Calculations on an As-for-Se substitution in W2BiSe3SBr2Cl (C2, #5) with the study of a defect in HSE06 (with r²SCAN+rVV10's lattice and size correction) yield a defect's acceptor level by HSE06, above the valence-band top of 0.40 eV and a defect's deepest level by HSE06, from the nearer band edge of 0.40 eV.

With r²SCAN+U, we obtain for MnYbO3 (P6_3cm, #185) a hole mass (in the ab plane) of 5.1 m_e and a hole mass (along c) of 24 m_e.

With r²SCAN, we obtain for Pd12Fe3Cr (P4/mmm, #123) a plasma frequency of 4.11 eV, a rms Fermi velocity of 3.73 ×10⁵ m/s, a resistivity times mean free path of 15.0 ×10⁻¹⁶ Ω m², a lowest plasma frequency of 3.87 eV, a highest plasma frequency of 4.23 eV and a resistivity times mean free path along best axis of 13.3 ×10⁻¹⁶ Ω m².

Calculations on VBiKBr6 (P-31c, #163) with r²SCAN+U+rVV10 yield a net moment of 0.33 μB/atom.